DFT results

Within r²SCAN with HSE06 band edges, O on P's site in Zn2Ge2As3P (space group C2) is found to have a ZPL position for electron capture by a center of charge 0 of 0.78 eV, a relaxation energy for electron capture in charge state 0 of 0.32 eV, a ⟨ħω⟩ (e⁻ capture, initial q = 0) of 23 meV, a S (Huang–Rhys, lower bound) for e⁻ capture at q = 0 of 14.0, a classical activation energy for non-radiative electron capture by a centre of charge 0 of 0.17 eV and a peak photon energy emitted if electron capture by the 0 charge state is radiative of 0.47 eV.
Within HSE12s+SOC, GaAl7N4As4 (space group R3m) is found to have a calculated energy band gap of 0.00 eV.
Within r²SCAN+U+rVV10, Cu(NO3)2·6H2O (space group P-1) is found to have a number of 2p electrons per oxygen atom in filled states of 4.8 and an O 2p-band center vs. VBM (occupied states) of -3.72 eV.
Zr2RuB6 (space group Pbam) was studied in r²SCAN, where its CIELAB lightness equals 74, its CIELAB a* equals 2, its CIELAB b* equals 0.00 and its chroma C* equals 2.